PBEsol run on rhombohedral GaScN2 [R-3m] finished: CBM effective mass = 0.49 m₀
r2SCAN run on PtGeSe [Pca21] finished: CBM effective mass = 0.19 m₀
PBE+SOC run on Ba2ZnN2 [I4/mmm] finished: CBM effective mass = 0.81 m₀
PBEsol run on trigonal ZnMg2O3 [P-3m1], +3% [0001] uniaxial strain finished: CBM effective mass = 0.28 m₀
r2SCAN run on cubic ZnCsBO3 [P213] finished: CBM effective mass = 0.45 m₀
PBEsol run on 3C-GaP finished: CBM effective mass = 0.32 m₀ [expt.: electron mass = 0.35 m_e (zincblende, X minimum)]
PBEsol run on cubic AgRb3Cl4 [Pm-3m] finished: CBM effective mass = 0.39 m₀
AM05 run on ferroelectric NbLiO3, pressure: 16 GPa finished: CBM effective mass = 1.06 m₀
SCAN run on In2BP3 [I-4m2] finished: CBM effective mass = 0.32 m₀
PBEsol run on B3N2P [I-4m2] finished: CBM effective mass = 0.41 m₀
PBEsol+SOC run on rock-salt BaSe finished: CBM effective mass = 0.38 m₀
r2SCAN run on tetragonal HgMgS2 [P-4m2], (001)-plane biaxial strain: -2% finished: CBM effective mass = 0.18 m₀
PBE+D3 run on cubic LiI [Fm-3m], (001) biaxial strain, ε∥ = +1.5%, ε⊥ = 0 finished: CBM effective mass = 0.29 m₀
PBE run on rhombohedral YKS2 [R-3m] finished: CBM effective mass = 0.56 m₀
r²SCAN+rVV10 run on Ga2GeS4 [P-3m1] finished: CBM effective mass = 0.35 m₀
PBEsol run on MgZnSSe [P3m1], at 6 GPa finished: CBM effective mass = 0.18 m₀